Computed values

Co2Ni2AgAl5 (P2/m) / SevenNet-0 (machine-learned potential) / conventional cell volume (10 atoms) 127.9 Å³ / volume per atom 12.79 Å³
RbLi2AsCl6 (R-3) / SevenNet-l3i5+D3(BJ) (machine-learned potential) / conventional cell volume (hexagonal axes, 30 atoms) 798.9 Å³ / volume per atom 26.63 Å³